DFT results

Task: estimate the DFT-r2SCAN result for ZrHf2Se in Cmcm.
Answer: volume of the conventional unit cell (Z = 4) 324.0 Å³

Q: What does DFT-r2SCAN give for TiNbMo2O6 in R3, No. 146?
A: The volume of the unit cell (hexagonal axes) is 332.1 Å³, the number of atoms in the cell is 30 and the volume per atom is 11.07 Å³.

Q: What does PET-OMat-S (machine-learned potential) give for MnAs in P6_3/mmc, No. 194?
A: The volume of the unit cell (4 atoms) is 63.28 Å³ and the volume per atom is 15.82 Å³.

Task: estimate the SevenNet-0+D3(BJ) (machine-learned potential) result for Zr3GeO8 in P-4m2.
Answer: volume of the unit cell (Z = 1) 133.7 Å³

Task: estimate the MACE-MPA-0 (machine-learned potential) result for Fe2P-type BaCl2.
Answer: volume of the conventional unit cell (Z = 3) 274.0 Å³

Q: What does DFT-PBEsol give for ScAlGaN3 in P3m1, No. 156?
A: The cell volume (Z = 1) is 57.92 Å³.

Task: estimate the HSE06+D3(BJ) result for SnReS3Se in P3m1, No. 156.
Answer: unit cell volume 117.8 Å³ and number of atoms in the cell 6

Task: estimate the DFT-PBE result for rhombohedral Sb.
Answer: volume of the conventional unit cell (hexagonal axes, 6 atoms) 195.0 Å³